First-principles data

Q: What does BEEF-vdW give for neutral interstitial boron in rhombohedral HfZr3NbN5 (R3m) (30-atom supercell)?
A: The mean density of states in a window of roughly ±0.4 eV centred on EF is 0.313 states/eV per atom.

Task: estimate the r2SCAN+U result for triclinic TlBiNiMnO6 (P-1).
Answer: formation energy from the elements -1.4 eV atom⁻¹

Task: estimate the r2SCAN+rVV10 result for a-Si0.68B0.17La0.15O1.84 (remark: a learned potential made the glass).
Answer: harmonic vibrational heat capacity per unit mass at 100 K 0.241 J/(g K), harmonic vibrational heat capacity per unit mass at 150 K 0.358 J/(g K), harmonic vibrational heat capacity per unit mass at 200 K 0.455 J/(g K), harmonic vibrational heat capacity per unit mass at 250 K 0.537 J/(g K), harmonic vibrational heat capacity per unit mass at 300 K 0.605 J/(g K) and harmonic vibrational heat capacity per unit mass at 400 K 0.710 J/(g K)

Task: estimate the HSE result for monoclinic LiAg2CuSi2S6 (Pc).
Answer: atomic volume 20 Å3/atom

Task: estimate the r²SCAN result for recoil-free γ-ray resonance absorption by tin-119 in orthorhombic Au2InSn3 (Ibam).
Answer: mean isomer shift δ with respect to CaSnO3 or SnO2 2.64 mm/s

Q: What does r2SCAN+rVV10 give for triclinic C11H12OS2 (P-1)?
A: The bulk/shear modulus ratio is 2.45, the longitudinal wave speed cL is 3.52 km/s, the sound velocity vT (shear mode) is 1.81 km/s, the average speed of sound is 2.03 km/s, the Debye temperature TD is 279 K and the amorphous limit of the lattice thermal conductivity is 0.85 W/m·K.

Task: estimate the r²SCAN result for orthorhombic Ag2PS3 (P212121).
Answer: bulk modulus B 33.7 GPa

Task: estimate the r²SCAN result for hexagonal LaRhTl (P-62m).
Answer: bare conduction-electron plasma energy Ep 3.20 eV, lowest principal unscreened plasma frequency 2.78 eV, lowest plasmon energy 10.01 eV, solar absorptance αs (opaque) 43 %, luminous transmittance of a 10 nm thick film 23 % and width of the photon-energy range with hyperbolic dispersion 0.00 eV

Task: estimate the TPSSh result for Nb2OsNiSn2 (I-42d).
Answer: calculated minimum direct band gap 0.926 eV

Q: What does r²SCAN give for alpha-quartz-type GaAsO4?
A: The phonon free energy Fph(50 K) is 78 meV per atom, the phonon free energy Fph(100 K) is 76 meV per atom, the phonon free energy Fph(200 K) is 66 meV per atom, the phonon free energy Fph(298 K) is 49 meV per atom, the phonon free energy Fph(600 K) is -37 meV per atom and the phonon free energy Fph(1000 K) is -204 meV per atom.

Task: estimate the r²SCAN result for K7NaZn2O6 (P-1).
Answer: Bader volume averaged over K sites 20.2 Å3, Bader volume averaged over Na sites 9.2 Å3, Bader volume averaged over Zn sites 14.6 Å3 and Bader volume averaged over O sites 19.6 Å3

Task: estimate the r2SCAN+rVV10 result for a LaRh2(110)/AlN(11-20) stack.
Answer: shortest film–substrate distance 2.14 Å and interface dipole potential step ΔV -0.41 eV

Task: estimate the r²SCAN result for orthorhombic TiVSi (Pnma).
Answer: mean imaginary part of the interband dielectric function from 800 to 2500 nm 34

Q: What does r²SCAN give for orthorhombic La2Ni5Ga3 (Ibam)?
A: The formation energy from the elements is -0.5 eV atom⁻¹.

Task: estimate the r2SCAN+rVV10 result for orthorhombic Sr2BiInS5 (010) (Cmc21).
Answer: valence band maximum below the vacuum level 5.9 eV

Q: What does r²SCAN give for monoclinic Sc2Hf2Zr5 (C2/m)?
A: The elastic constant C11 is 144 GPa, the elastic constant C12 is 58.7 GPa, the elastic constant C13 is 46.5 GPa, the elastic constant C22 is 144 GPa, the elastic constant C23 is 48.3 GPa and the elastic constant C33 is 144 GPa.

Q: What does GGA-PBEsol give for tetragonal MnPt2PdCo2 (P4mm)?
A: The mass per unit volume is 14.30 g/cm³, the nearest-neighbor distance averaged over all atoms is 2.540 Å, the a-axis length is 2.695 Å, the lattice parameter c is 10.70 Å and the mean first-shell distance ⟨R⟩ for the Pt site is 2.709 Å.

Q: What does r²SCAN give for Sc6BiSb3As2 (C2/m)?
A: The electron occupation of the 3d subshell per scandium atom is 1.8, the mean energy of the filled scandium 3d states measured from the Fermi level is -2.28 eV, the electron occupation of the 6s subshell per bismuth atom is 1.7, the mean energy of the filled bismuth 6s states measured from the Fermi level is -11.08 eV, the electron occupation of the 6p subshell per bismuth atom is 3.9 and the mean energy of the filled bismuth 6p states measured from the Fermi level is -2.44 eV.

Q: What does DFT-LDA give for cubic V3PtN (Pm-3m)?
A: The mean density of states in a window of roughly ±0.2 eV centred on EF is 0.894 states/eV per atom.

Task: estimate the r2SCAN+rVV10 result for a tetragonal ZrO2(001)/HfO2(001) [Pbca] stack, fit 2.
Answer: work of separation (WoS) 3.55 J/m², shortest film–substrate distance 2.07 Å and interface dipole potential step ΔV -0.537 eV

Q: What does MS-B86bl give for rhombohedral Sr2CuSi (R3m) (remark: doubtful: it includes the strain energy of another functional's geometry)?
A: The formation energy from the elements is -0.3 eV atom⁻¹.

Q: What does HSE give for SrAl2Te4 (I422)?
A: The atomic volume is 33 Å3/atom.

Task: estimate the r2SCAN with HSE06 band edges result for a fluorine-on-oxygen substitution in monoclinic Ba2SrWO6 (C2/m) (Wyck. 4i, x/a = 0.28, y/b = 0, z/c = 0.21) (remark: further charges may be stable).
Answer: trap level Et − Ev (+/0) 3.75 eV and trap depth Ec − Et (+/0) 0.55 eV

Task: estimate the DFT-LDA result for rhombohedral KLiNb2S6 (R3).
Answer: calculated E_gap 0.9 eV